Computed values

Ba2CuO2Se (space group P4/mmm) / r²SCAN / total spin moment 0.00 μB per formula unit
high-pressure delta-V2O5 / r²SCAN / total spin moment 0.00 μB/formula unit